## Ba8Pd2Ag [C2/m]
DFT (r2SCAN) results
hull distance: 59 meV atom⁻¹
cohesive energy: 2.74 eV atom⁻¹
DOS at the Fermi level: 0.66 per eV per atom
bare Sommerfeld coefficient: 17.3 mJ/(mol K²)
density: 4.18 g cm⁻³

## EuPuF6 [Fm-3m]
DFT (r2SCAN) results
hull distance: 112 meV atom⁻¹
cohesive energy: 5.34 eV atom⁻¹
DOS at the Fermi level: 0.75 per eV per atom
bare Sommerfeld coefficient: 14.16 mJ/(mol K²)
density: 4.52 g cm⁻³
DFT+SOC formation energy: -3.985 eV atom⁻¹

## Ni3Co4Ru [Pmm2], (110) slab, 4.1 Å thick film
PBEsol+DMFT results
Sommerfeld coefficient: 173.52 mJ/(mol K²)

## Ir5Ru3 [Pmm2]
DFT (r2SCAN) results
hull distance: 47 meV atom⁻¹
cohesive energy: 6.81 eV atom⁻¹
DOS at the Fermi level: 0.93 per eV per atom
bare Sommerfeld coefficient: 17.44 mJ/(mol K²)
density: 18.8 g cm⁻³
DFT+SOC formation energy: -0.003 eV atom⁻¹

## Hf4C2SbP [P-6m2]
DFT (r2SCAN) results
hull distance: 62 meV atom⁻¹
cohesive energy: 6.86 eV atom⁻¹
DOS at the Fermi level: 0.48 per eV per atom
bare Sommerfeld coefficient: 9.04 mJ/(mol K²)
density: 11.4 g cm⁻³
DFT+SOC formation energy: -1.032 eV atom⁻¹

## ordered Mg0.5Zn0.5 [Cmcm]
DFT (r2SCAN) results
hull distance: 26 meV atom⁻¹
cohesive energy: 1.69 eV atom⁻¹
DOS at the Fermi level: 0.28 per eV per atom
bare Sommerfeld coefficient: 0.66 mJ/(mol K²)
density: 4.20 g cm⁻³

## ZrY4Si [Pbcm]
PET-OMat, harmonic, at constant volume, on a structure that the potential relaxed and DFT didn't results
constant-volume heat capacity CV at 298 K (MLIP, harmonic approximation): 144.0 J/(mol K)

## WTa4C5 [R-3m]
DFT (r2SCAN) results
hull distance: 94 meV atom⁻¹
cohesive energy: 8.28 eV atom⁻¹
DOS at the Fermi level: 0.35 per eV per atom
bare Sommerfeld coefficient: 8.3 mJ/(mol K²)
density: 14.67 g cm⁻³
DFT+SOC formation energy: -0.477 eV atom⁻¹